r2SCAN predicts that Ti5AgGa3 in P63/mcm has an energy above the convex hull of 71 meV/atom, a cohesive energy of 4.25 eV atom⁻¹, a DOS at the Fermi level of 0.64 per eV per atom, an unrenormalized Sommerfeld coefficient γ0 of 13.50 mJ/(mol K²) and a calculated density of 6.36 g/cm^3.
r2SCAN, harmonic, at constant volume gives YInS3 in P212121 (element: In) a harmonic heat capacity CV at 298 K (r2SCAN) of 115.0 J/(mol K).
PET-OMAD-S (machine-learned potential) gives Au3TaSe2Te2 in Cmm2 a lowest Γ-point phonon frequency excluding acoustic modes (imaginary reported as negative) of 30.28 cm-1, an average linear thermal expansion coefficient at 300 K of 6.364 ppm/°C, a mean Gruneisen parameter ⟨γ⟩ (300 K) of 0.402, a constant-pressure heat capacity (Cp) at 300 K of 193.68 J/(mol K) and an entropy at 298.15 K of 367.68 J/(mol K).
r2SCAN gives La2Pt4In3Si in P-4m2 an energy above the convex hull of 141 meV/atom, a cohesive energy of 5.13 eV atom⁻¹, a DOS at the Fermi level of 0.56 per eV per atom, an unrenormalized Sommerfeld coefficient γ0 of 13.2 mJ/(mol K²), a calculated density of 10.88 g/cm^3 and a formation energy per atom including spin-orbit coupling of -0.858 eV atom⁻¹.
a learned potential, quasi-harmonic to first order, at constant pressure, on a structure that the potential relaxed and DFT didn't gives MgNi2Pb in Fm-3m a molar heat capacity Cp at 300 K using a machine-learning force field of 100.8 J/(mol K).
PBEsol+DMFT gives Ni3PdIn4 in Im-3m a Sommerfeld coefficient γ of 9.520 mJ/(mol K²).
r2SCAN gives Sr2PtGa3 in Pmm2 an energy above the convex hull of 41 meV/atom, a cohesive energy of 3.68 eV atom⁻¹, a DOS at the Fermi level of 0.54 per eV per atom, an unrenormalized Sommerfeld coefficient γ0 of 7.56 mJ/(mol K²), a calculated density of 6.45 g/cm^3 and a formation energy per atom including spin-orbit coupling of -0.709 eV atom⁻¹.
r2SCAN+rVV10 predicts that gallium dichloride in Pnna has a lattice vibrational entropy at 50 K of 1.02 k_B per atom, a lattice vibrational entropy at 100 K of 2.25 k_B per atom, a lattice vibrational entropy at 200 K of 3.90 k_B per atom, a lattice vibrational entropy at 298 K of 4.99 k_B per atom, a lattice vibrational entropy at 600 K of 7.01 k_B per atom and a lattice vibrational entropy at 1000 K of 8.53 k_B per atom.